crystal & space group & theory & molar heat capacity at constant volume at 50 K [J/(mol K)] & molar heat capacity at constant volume at 100 K [J/(mol K)] & molar heat capacity at constant volume at 200 K [J/(mol K)] & molar heat capacity at constant volume at 298 K [J/(mol K)] & molar heat capacity at constant volume at 600 K [J/(mol K)] & molar heat capacity at constant volume at 1000 K [J/(mol K)] \\
\hline
MnInCrO4 & Imma & r²SCAN+U & 16.1 & 48.3 & 105.0 & 134.4 & 163.1 & 170.1 \\